DFT results

We ran r2SCAN on a (1 1 0)-oriented surface of B1 Cu1 O2 [I-42d, #122] (9.1 Å thick film) and found that its surface ionization energy is 5.00 eV.

We ran TM on a sheet of Bi2Sb4Se3Te6 [Cm] (2 layers) (remark: doubtful) and found that its surface ionization energy is 5.01 eV.

When the (110) surface of BiRuO4 [C2/c] (ending in O over Ru, from the bulk band edges) is calculated with HSE06, the surface ionization energy is 6.83 eV.

When a (0 1 0)-oriented surface of Hf2 Mg1 O5 [Cmcm, #63] (10.3 Å thick film) is calculated with LDA, the surface ionization energy is 7.36 eV.